With PBEsol+U, we obtain for Rb2TlFeO4 (space group I-4, tetragonal) (remark: not the ground state) a volume of the unit cell of 295.3 Å³ and a number of atoms in the cell of 16.